We ran DFT-r2SCAN on Mg3Ru5P4 in Pm and found that its ρλ along the worst axis is 39.0 ×10⁻¹⁶ Ω m².

We ran DFT-r2SCAN on BaIn2Ga2 in I4/mmm and found that its electron occupation of the 5p subshell per barium atom is 5.9, its band center ε_5p − EF of occupied Ba states is -14.04 eV, its electron occupation of the 5s subshell per indium atom is 1.1, its band center ε_5s − EF of occupied In states is -5.97 eV, its electron occupation of the 5p subshell per indium atom is 2.3 and its band center ε_5p − EF of occupied In states is -2.99 eV.